DFT results

Ba2MgO6Se (Fm-3m) by GAM -> cell volume 530.2 Å³, number of atoms in the cell 40
CGaGeN (P3m1) by r²SCAN -> cell volume 46.60 Å³, number of formula units Z 1
PtS (P42/m) by RPBE -> cell volume 286.3 Å³, number of formula units Z 8
NpOs2Si2 (I4/mmm) by r²SCAN -> cell volume (Z = 2) 169.1 Å³, volume per atom 16.91 Å³
LuMg3 (P3m1) by r²SCAN -> cell volume 292.0 Å³, number of formula units Z 3
Zn5N3 (R-3m) by r²SCAN -> cell volume (hexagonal axes, Z = 6) 629.8 Å³
BaCaO6Ti2 (Cm) by MACE-MPA-0 (machine-learned potential) -> cell volume 253.5 Å³, number of formula units Z 2, volume per atom 12.67 Å³
CuGa4La5 (P4/mmm) by r²SCAN -> cell volume (10 atoms) 263.2 Å³, volume per atom 26.32 Å³
manganous iodide (MnI2) (C2/m) by r²SCAN+rVV10 -> cell volume 200.7 Å³, number of formula units Z 2
Ga5MnSc6 (Immm) by PBEsol -> cell volume (24 atoms) 420.1 Å³
ZnIn2Se4 (I-4) by PBEsol -> cell volume 370.4 Å³, number of formula units Z 2
Ba2CaO6Ru (Fm-3m) by MACE-MPA-0 (machine-learned potential) (remark: not the ground state) -> cell volume 600.9 Å³, number of atoms in the cell 40, volume per atom 15.02 Å³
CaClNSr (R-3m) by PET-OMAD-S+D3(BJ) (machine-learned potential) -> cell volume (hexagonal axes) 468.4 Å³, number of formula units Z 6
N3Nb4Ti2 (Cm) by PET-OMAD-S (machine-learned potential) -> cell volume (18 atoms) 230.1 Å³
Rb3Cu2NiBr8 (P21/m) by r²SCAN+U+rVV10 -> cell volume 855.4 Å³, number of atoms in the cell 28
As4HgMgSi2 (I-4) by r²SCAN -> cell volume 378.9 Å³, number of formula units Z 2, volume per atom 23.68 Å³